Calculated properties

Within PBEsol, SrNiAl2 in R3m (remark: without LO-TO splitting) is found to have a highest Γ-point phonon frequency of 366 cm^-1. MgNi3Si6 in R-3m was studied in r2SCAN, where its electron-phonon coupling parameter λep equals 0.26, its share of the total EPC constant due to the three lowest-frequency phonon branches equals 19 %, its critical temperature for superconductivity equals 0.00 K, its anisotropic Tc equals 0.00 K, its electronic heat capacity coefficient renormalised by electron-phonon coupling equals 6.2 mJ/(K² mol of formula units) and its total density of states at EF (spin up + spin down) equals 0.21 per eV per atom. K2PaV2O7 in C2/m was studied in HSE06, where its theoretical energy gap equals 1.0 eV. Within r2SCAN, Ba5Ga2Al3Sn in P-6m2 is found to have an occupation n_3p per Al atom of 2.5, a centroid of the occupied Al 3p PDOS (EF = 0) of -2.51 eV, an occupation n_5s per Sn atom of 1.7, a centroid of the occupied Sn 5s PDOS (EF = 0) of -6.22 eV, an occupation n_5p per Sn atom of 4.3 and a centroid of the occupied Sn 5p PDOS (EF = 0) of -0.86 eV. ordered Hf2In0.5Al0.5 in P-6m2 was studied in HSE06 (remark: doubtful: it includes the strain energy of another functional's geometry), where its formation enthalpy equals -0.2 eV atom⁻¹. MgZn2Be3Te6 in I-42d (start: r²SCAN) was studied in GW (G₀W₀@r²SCAN), where its theoretical energy gap equals 3.3 eV. TlCdFCl2 in P21/m was studied in rVV10, where its theoretical direct gap Eg,dir equals 3.311 eV. the (01-12) AlRhO3 surface in R-3 was studied in r2SCAN, where its specific surface energy equals 1.7 J/m². Within r2SCAN, KSbB2O6 in Cc (remark: signs depend on the cell's orientation) is found to have a piezoelectric constant e31 of 0.18 C/m², a piezoelectric constant e32 of -0.19 C/m², a piezoelectric constant e33 of 0.28 C/m² and a piezoelectric constant e35 of 0.16 C/m². Within r2SCAN, Zr2Rh4FeNi in Cmmm is found to have an average DOS within approximately ±0.2 eV of the Fermi level of 0.490 states/eV per atom, a spin polarization around the Fermi energy of -45.35 % and a highest spin magnetic moment among all atomic sites of 3.360 μB. Within r²SCAN with HSE06 band edges, InP(001) with an Au overlayer (remark: this method failed a lab check: a barrier's change between two contacts on one III–V crystal; this method failed a lab check: a barrier's change between two nitrides or other such compounds on Si or Ge) is found to have an n-type barrier height of 0.410 eV and a p-type barrier height of 0.926 eV. When Au on InP is measured, the Schottky barrier for electrons is 0.5 eV (single crystal, (110) face, approximate; Fermi level pinning below conduction band at small Au coverage, clean cleaved surface, photoemission) and the Schottky barrier for holes is 0.77 eV (interface Fermi level relative to valence-band maximum). Within r²SCAN with spin–orbit coupling, CsHgScSe3 in Cmcm is found to have a hole-band spin splitting of 0.00 meV, a linear spin-splitting coefficient for holes of 0.00 eV Å, a spin-splitting energy ΔE (CB) of 0.00 meV and a conduction-band spin-splitting coefficient α of 0.00 eV Å.